Computed values

| Formula | Symmetry | Functional | Result |
|---|---|---|---|
| Ga4AlP2As3 | No. 160 | GFN1-xTB (tight binding) | unit cell volume (hexagonal axes, 30 atoms) 688.5 Å³; volume per atom 22.95 Å³ |
| InAsF6 | No. 148 | r²SCAN | unit-cell volume (hexagonal axes) 363.4 Å³; number of formula units Z 3 |
| antiperovskite Sc3InN | No. 221 | OFR2 | volume of the unit cell 87.15 Å³; number of atoms in the cell 5; volume per atom 17.43 Å³ |
| Bi2Sb4STe8 | No. 8 | r²SCAN+D3(BJ) | conventional cell volume 977.5 Å³; number of formula units Z 2 |